Task: estimate the r2SCAN+rVV10 result for tetragonal MoO2(101) on hexagonal InGaO3(0001).
Answer: minimum distance across the interface d_min 1.80 angstrom and interfacial dipole -0.572 eV

Task: estimate the HSE06 result for rhombohedral F6ReSn (space group R-3).
Answer: net magnetization 0.38 μB/atom

Q: What does HSE06 + SOC give for CB electrons in hexagonal FLaSe (space group P-6m2)?
A: The Seebeck coefficient S at T = 300 K and doping concentration 1e+18 cm⁻³ is -358 μV/K, the Seebeck coefficient S at T = 300 K and doping concentration 1e+19 cm⁻³ is -173 μV/K and the Seebeck coefficient S at T = 300 K and doping concentration 1e+20 cm⁻³ is -51 μV/K.

Task: estimate the r2SCAN result for tetragonal GaLa2Pt4Zn3 (space group P-4m2).
Answer: La-site V_zz 2.28 ×10²¹ V/m², EFG asymmetry parameter η at the La site 0.94, magnitude of e²qQ/h at the La site 11.4 MHz, highest ν_NQR(La) 2.20 MHz, Ga-site V_zz -2.22 ×10²¹ V/m² and EFG asymmetry parameter η at the Ga site 0.00

Task: estimate the r2SCAN result for tetragonal Ir8W (space group I4/mmm).
Answer: W-site V_zz -2.54 ×10²¹ V/m² and EFG asymmetry parameter η at the W site 0.00

Q: What does r2SCAN give for monoclinic As4HfNi2Pd2TiZr (space group Pm)?
A: The magnitude of e²qQ/h at the Zr site is 16.9 MHz, the highest ν_NQR(Zr) is 4.94 MHz, the Ti-site V_zz is -1.43 ×10²¹ V/m², the EFG asymmetry parameter η at the Ti site is 0.01, the magnitude of e²qQ/h at the Ti site is 8.51 MHz and the highest ν_NQR(Ti) is 1.82 MHz.

Task: estimate the r2SCAN+U result for the (121) surface of MnThO3 (space group Pnma).
Answer: surface energy 1.03 J/m²

Q: What does r2SCAN give for monoclinic Cu2O5Rb6 (space group Cm)?
A: The electron effective mass m_n* (density of states) is 8.5 m₀, the effective density of states for electrons at T = 300 K is 6.2e+20 per cm³, the ΔE to next CB (same spin) is 0.01 eV, the exchange splitting between the conduction band minima of the two spin channels is 0.70 eV, the effective mass of holes is 17 m₀ and the DOS effective mass m*_DOS (holes) is 10 m₀.

Task: estimate the r2SCAN result for orthorhombic Al5Ni2Sc (space group Immm).
Answer: interband ε_2 at 3 eV 15 and interband ε_2 at 5 eV 7.7

Q: What does r2SCAN+rVV10 give for orthorhombic GeS(001) on α-CdP2(100)?
A: The separation work is 0.376 J/m², the minimum distance across the interface d_min is 2.39 angstrom and the interfacial dipole is 0.332 eV.

Task: estimate the r2SCAN result for trigonal FrO8P2Sb (space group P-3).
Answer: electron effective mass m_n* (density of states) 1.0 m₀, effective density of states for electrons at T = 300 K 2.5e+19 per cm³, gap to the next-higher conduction band 2.73 eV, effective mass of holes 4.3 m₀, DOS effective mass m*_DOS (holes) 10 m₀ and N_v at 300 K 8.1e+20 per cm³

Q: What does r2SCAN give for orthorhombic AgMgO6Pt2 (space group Cmmm)?
A: The constant-volume specific heat (Cv, 298 K) is 0.300 J g⁻¹ K⁻¹.

Q: What does HSE06 + SOC give for mobile holes (h⁺) in monoclinic AlH6Na3 (space group P2_1/c)?
A: The (PF/τ)_max (300 K) is 6.9 ×10¹⁰ W/(m K² s), the (PF/τ)_max (600 K) is 17 ×10¹⁰ W/(m K² s) and the (PF/τ)_max (900 K) is 24 ×10¹⁰ W/(m K² s).

Q: What does r2SCAN give for kagome FeSn?
A: The reflectivity (450 nm) is 48 %, the reflectivity (550 nm) is 53 %, the reflectivity (633 nm) is 56 % and the reflectivity (650 nm) is 57 %.

Q: What does r2SCAN give for hexagonal Ge3Pr2Zn6 (space group P-62m)?
A: The Fermi-level density of states is 0.12 per eV per atom.

Q: What does r2SCANh give for CaZn2P2 (space group P-3m1)?
A: The calculated E_g^dir is 1.96 eV.